First-principles data

- rhombohedral Ba$_2$H$_{12}$MgN$_6$ (space group R-3): r2SCAN conventional cell volume (hexagonal axes) 638.2 Å³, number of formula units Z 3, volume per atom 10.13 Å³
- tetragonal Cu$_2$NbRu (space group P4/mmm): PET-MAD-S 1.6 (machine-learned potential) conventional cell volume 54.59 Å³, number of formula units Z 1, volume per atom 13.65 Å³
- orthorhombic CrO$_4$Ti (space group Cmmm): SevenNet-0 (machine-learned potential) conventional cell volume 125.3 Å³, number of formula units Z 2
- clinopyroxene CaFeGe$_2$O$_6$: PET-OMat-S (machine-learned potential) conventional cell volume (40 atoms) 506.1 Å³
- tetragonal KLiTe (space group P4/nmm): LDA conventional cell volume (Z = 2) 166.1 Å³
- trigonal Pt$_3$Se$_2$ (space group P-3m1): r2SCAN+rVV10 conventional cell volume 130.8 Å³, number of atoms in the cell 5
- orthorhombic Ga$_2$SeTe (space group Pnma): PBEsol+D3 conventional cell volume 426.4 Å³, number of formula units Z 4
- tetragonal PdY$_4$Zn (space group P4/mmm): PBEsol conventional cell volume 149.5 Å³, number of atoms in the cell 6
- Ta3GaC2 (space group P63/mmc): r2SCAN conventional cell volume 157.2 Å³, number of atoms in the cell 12
- tetragonal As$_2$Ru$_2$Sr (space group I4/mmm): PBEsol conventional cell volume (10 atoms) 190.4 Å³, volume per atom 19.04 Å³
- cubic Co$_2$MnTe (space group Fm-3m): r2SCAN conventional cell volume (16 atoms) 223.2 Å³
- rhombohedral ClH$_3$O (space group R3m): r2SCAN+D3(BJ) (remark: doubtful: two programs disagree under rVV10) conventional cell volume (hexagonal axes, 15 atoms) 166.4 Å³
- Y3InPN3 (space group P4/mmm): r2SCAN conventional cell volume (Z = 1) 132.2 Å³, volume per atom 16.53 Å³
- tetragonal AsNbPb (space group P4/nmm): HSE06 conventional cell volume (6 atoms) 125.1 Å³
- tetragonal Ca$_2$CoN$_2$Ni (space group P4$_2$/mnm): PBEsol conventional cell volume (12 atoms) 171.2 Å³
- EuMgMo2N4 (space group P-3m1): r2SCAN conventional cell volume (8 atoms) 86.64 Å³
- tetragonal Fe$_2$LiO$_4$Sc (space group P4/mmm): SevenNet-l3i5 (machine-learned potential) conventional cell volume (Z = 1) 90.91 Å³
- AlNZr$_2$ MAX phase: r2SCAN conventional cell volume 131.2 Å³, number of formula units Z 2, volume per atom 16.40 Å³
- tetragonal BePbSTe (space group I-4m2): r2SCAN conventional cell volume 403.1 Å³, number of formula units Z 4
- orthorhombic CaMg$_2$S$_3$ (space group Immm): PBEsol conventional cell volume (12 atoms) 229.1 Å³, volume per atom 19.09 Å³
- NaSr5Ca2MnMo7O32 (space group P-4): r2SCAN+rVV10 conventional cell volume 662.4 Å³, number of atoms in the cell 48
- K3Ho2ErSe6 (space group C2/m): r2SCAN+rVV10 conventional cell volume 672.7 Å³, number of atoms in the cell 24
- orthorhombic HfSi$_8$Ti$_3$ (space group Amm2): r2SCAN conventional cell volume 353.4 Å³, number of formula units Z 2
- tetragonal CaLaSe$_2$ (space group P4/mmm): SG4 conventional cell volume 105.3 Å³, number of formula units Z 1, volume per atom 26.32 Å³